Calculated properties

Q: What does HSE06 with spin–orbit coupling give for ScY5N6 (space group C2/m)?
A: The σ/τ (undoped, 600 K) is 0.00034 ×10¹⁸ per Ω m s and the σ/τ (undoped, 900 K) is 0.019 ×10¹⁸ per Ω m s.

Task: estimate the r²SCAN with spin–orbit coupling result for ZrNI (space group R-3m) (remark: The undoped crystal's own electrons and holes change the coefficient by 10 μV/K or more up to 10¹⁸ per cm³ at 600 K and up to 10¹⁹ at 900 K, and the second set's often at heavier doping and lower temperature too. Those values hang on the gap, and on giving electrons and holes the same relaxation time. r2SCAN usually makes a gap too narrow. HSE06 gives these bands a gap of 1.07 eV).
Answer: a-axis electrical conductivity per relaxation time σ/τ of the undoped material at room temperature 3.2e-05 ×10¹⁸ per Ω m s, a-axis electrical conductivity per relaxation time σ/τ of the undoped material at 600 K 0.030 ×10¹⁸ per Ω m s, a-axis electrical conductivity per relaxation time σ/τ of the undoped material at 900 K 0.35 ×10¹⁸ per Ω m s, undoped conductivity σ along lattice vector c divided by scattering time τ at room temperature 3.5e-06 ×10¹⁸ per Ω m s, undoped conductivity σ along lattice vector c divided by scattering time τ at 600 K 0.0024 ×10¹⁸ per Ω m s and undoped conductivity σ along lattice vector c divided by scattering time τ at 900 K 0.023 ×10¹⁸ per Ω m s